With PBEsol, we obtain for TaNi2LaO6 (R3, rhombohedral) a unit cell volume (hexagonal axes, 30 atoms) of 341.8 Å³.
Calculations on B2AlIn5Sb4As4 (Imm2, orthorhombic) with PBEsol yield a volume of the conventional unit cell of 835.4 Å³, a number of formula units Z of 2 and a volume per atom of 26.11 Å³.
Calculations on HfMgN2 (Pnma, orthorhombic) with PET-OMat-S (machine-learned potential) yield a conventional cell volume of 210.9 Å³ and a number of atoms in the cell of 16.
With r²SCAN+rVV10, we obtain for AsOF (P21) a unit cell volume (6 atoms) of 95.76 Å³ and a volume per atom of 15.96 Å³.
With PET-MAD-S 1.6 (machine-learned potential), we obtain for Rb2Po (I4/mmm, tetragonal) a unit cell volume (6 atoms) of 328.4 Å³.
With PBE, we obtain for GaTeI (P21/c) a unit cell volume of 486.1 Å³ and a number of atoms in the cell of 12.
With r²SCAN, we obtain for MoSnO4 (I41md, tetragonal) a unit cell volume of 283.8 Å³ and a number of atoms in the cell of 24.
Calculations on ordered Hg0.75Zn0.25S (R3m, rhombohedral) with vdW-DF3-opt2 yield a unit cell volume (hexagonal axes, 24 atoms) of 587.9 Å³.
With r²SCAN, we obtain for SrW5Si3 (Pmma) a cell volume V of 1284 Å³ and a number of atoms in the cell of 72.
With vdW-DF-cx, we obtain for PbMgO2 (P4mm, tetragonal) (remark: doubtful: it relaxed to a cell whose proportions differ from the given one's by over 8%) a unit cell volume of 65.99 Å³ and a number of formula units Z of 1.
Calculations on NbOF3 (niobium oxytrifluoride) (Cmcm, orthorhombic) with r²SCAN+rVV10 yield a unit-cell volume of 256.2 Å³ and a number of formula units Z of 4.
Calculations on Ni3Sb (I4/mmm, tetragonal) with PET-OMat-S (machine-learned potential) yield a unit cell volume of 103.1 Å³ and a number of atoms in the cell of 8.
With r²SCAN, we obtain for Zn5Ni4Ag (P4/mmm, tetragonal) a unit-cell volume of 123.7 Å³ and a number of atoms in the cell of 10.
Calculations on zincblende lead sulphide with LDA yield a volume of the unit cell (8 atoms) of 273.8 Å³.
Calculations on La2CsF7 (C2/c, monoclinic) with PBE yield a volume of the unit cell of 742.0 Å³ and a number of atoms in the cell of 40.
With r²SCAN, we obtain for Pd33RhMn10I2 (Amm2, orthorhombic) a unit cell volume (92 atoms) of 1457 Å³.
With AM05, we obtain for Al4Ga3ZnLa2 (P-4m2, tetragonal) a unit-cell volume (Z = 1) of 197.7 Å³.
Calculations on geikielite (magnesium metatitanate) (R-3, rhombohedral) with PBEsol yield a unit cell volume (hexagonal axes, 30 atoms) of 306.0 Å³.
With rSCAN, we obtain for VTiSiGe (Pmm2, orthorhombic) a volume of the unit cell (Z = 2) of 116.1 Å³ and a volume per atom of 14.51 Å³.
Calculations on NaK3Se (Pm-3m, cubic) with PBE yield a unit cell volume (5 atoms) of 263.9 Å³.
With PBEsol, we obtain for Ga4Na (I4/mmm, tetragonal) a unit cell volume of 195.3 Å³, a number of atoms in the cell of 10 and a volume per atom of 19.53 Å³.
With HISS, we obtain for Cu2AgPt (Cmmm, orthorhombic) a cell volume V (Z = 2) of 112.1 Å³.
With PBEsol, we obtain for Pd4Lu (I4/m, tetragonal) a unit-cell volume of 160.5 Å³ and a number of atoms in the cell of 10.
With r²SCAN+rVV10, we obtain for TaTl3Se2 (R3m, rhombohedral) a cell volume V (hexagonal axes, Z = 3) of 463.7 Å³ and a volume per atom of 25.76 Å³.
With r²SCAN+rVV10, we obtain for HgIn2GeTe4 (I-42m) a unit cell volume of 483.5 Å³, a number of atoms in the cell of 16 and a volume per atom of 30.22 Å³.
With r²SCAN, we obtain for GdLiRb2Cl6 (Fm-3m, cubic) a volume of the unit cell (40 atoms) of 1126 Å³.
Calculations on FePa7 (Cmcm, orthorhombic) with PBEsol yield a cell volume (32 atoms) of 711.0 Å³ and a volume per atom of 22.22 Å³.
With r²SCAN, we obtain for BiScF6 (R-3) a unit-cell volume (hexagonal axes, 24 atoms) of 423.1 Å³.
Calculations on PdPtSi2 (Pmc21, orthorhombic) with PET-OMat-S (machine-learned potential) yield a cell volume of 121.6 Å³ and a number of formula units Z of 2.
Calculations on BiPd3 (P63/mmc, hexagonal) with r²SCAN yield a volume of the unit cell of 276.3 Å³ and a number of atoms in the cell of 16.
Calculations on TiSiO4 (titanium orthosilicate) (Cmmm, orthorhombic) with r²SCAN yield a cell volume V of 109.1 Å³ and a number of atoms in the cell of 12.
With r²SCAN, we obtain for Pt2Mg5Gd (Immm, orthorhombic) a cell volume of 335.8 Å³ and a number of atoms in the cell of 16.